Computed values

compound; symmetry; method; result; observed
ThCl; R-3m, no. 166; r²SCAN; calculated band-gap energy 0.0 eV; -
Si; -; GW (G0W0@PBE); calculated Eg^dir 3.170 eV; smallest direct gap = 3.35 eV (crystalline silicon, E0' transition)